Simulation summary

r²SCAN+U predicts that BaVSi2O7 [Cmcm] (at 600 K) has a median vg (heat carriers, lowest-κ direction) of 2.7 km s⁻¹ and a median lifetime of the phonons responsible for heat conduction along the hardest heat-flow direction of 6.8 ps.
PBEsol predicts that Mo1 Sc2 Zn1 [#123] has an E_form of -0.05 eV/atom.
PBEsol gives the Fe1 Ga1 Pt2 (100) surface [#139] (7.8 Å film) a mean nearest-neighbour distance of 2.626 angstrom, a geometric slab thickness excluding atomic radii of 6.223 angstrom and a shortest interatomic distance d_min of 2.584 angstrom.
r²SCAN+U gives Cu6 Dy1 Na1 O8 [#200] a shear modulus of 56 GPa and a Young's modulus (Y) of 152 GPa.
r2SCAN gives Ho1 Na1 S2 [#166] (at 300 K) a κ-weighted median phonon group velocity for transport along the most conductive direction of 1.6 km s⁻¹ and a κ-weighted median phonon lifetime for transport along the most conductive direction of 8.6 ps.
r2SCAN gives Cu24Al7Si [Imm2] a density ρ of 7.54 g/cm^3, an energy relative to competing phases of 1 meV atom⁻¹, an energy of cohesion of 4.04 eV/atom and an electronic density of states at the Fermi level N(EF) of 0.29 per eV per atom.
strained cells' stresses (r²SCAN) gives Bi3 O12 Sb1 W2 [#1] a P-wave modulus M as provided to AMSET of 114 GPa.
r2SCAN predicts that Ir1 Nb1 Ni2 [#63] has an average QTAIM charge of Nb of 1.46 e, an average QTAIM charge of Ni of -0.21 e and an average QTAIM charge of Ir of -1.05 e.
r2SCAN predicts that the Hf3 N2 O3 (100) surface [#63] (terminated by Hf3 N2 O3 over Hf3 N2 O3) has a γ_surf of 1.34 J/m^2.
r2SCAN predicts that Al1 Ga2 In3 P6 [#6] has a CBM effective mass of 0.13 mₑ.
r2SCAN gives Al1 O6 Ta1 Ti1 [#102] a me* in the ab plane of 2.6 mₑ and an effective electron mass in the c direction of 0.95 mₑ.
r²SCAN+rVV10 gives Ag2 Ba1 Ge1 S2 Se2 [#5] an energy above the convex hull of 4 meV atom⁻¹, an energy of cohesion of 3.91 eV/atom and a density ρ of 5.42 g/cm^3.